Simulation summary

Pr2O2Te (space group I4/mmm), Cl on O's site by hybrid DFT (HSE06) (remark: 4f levels left out) → trap level Et − Ev (0/+) 2.29 eV, trap depth Ec − Et (0/+) 0.07 eV
Zn4B6O13 (space group I-43m, #217), native Zn interstitial by r2SCAN with HSE06 band edges (remark: further charges may be stable) → trap level Et − Ev (+/2+) 3.16 eV, trap depth Ec − Et (+/2+) 2.32 eV, trap level Et − Ev (0/+) 3.71 eV, trap depth Ec − Et (0/+) 1.77 eV